Calculated properties

r²SCAN predicts that a v_O⁰ center in orthorhombic IrLa2O6 (P2_12_12_1) (O-rich regime) has a defect formation energy of 2.65 eV.
r²SCAN predicts that a v_Rh⁰ center in cubic RhCa2 (Fm-3m) (Rh-rich regime) has a defect formation energy of 0.70 eV.
r2SCAN+rVV10 predicts that a v_Te⁰ center in monoclinic SnHgAg2TeS3 (Cm) (Te-rich regime) has a defect formation energy of 1.25 eV.
LDA predicts that a neutral Mg vacancy in MgCdZn2O4 (I-42m) (32-atom cell, from the pure elements) has a defect formation energy of 9.10 eV.
r²SCAN gives a v_Sc⁰ center in tetragonal AlSc (P4) (Sc-rich regime) a defect formation energy of 0.75 eV.